First-principles data

ScAlPAs (P-4m2)
functional: PBEsol
unit cell volume: 192.2 Å³
number of atoms in the cell: 8
volume per atom: 24.03 Å³

TaAsP (C2/m)
functional: PET-OMat-S (machine-learned potential)
unit cell volume: 208.8 Å³
number of formula units Z: 4

Hf3TiFe2 (Amm2)
functional: r²SCAN
remark: doubtful
volume of the unit cell: 204.8 Å³
number of formula units Z: 2

Au2Ti7N6 (P-3m1)
functional: PBEsol
unit cell volume (15 atoms): 162.2 Å³
volume per atom: 10.81 Å³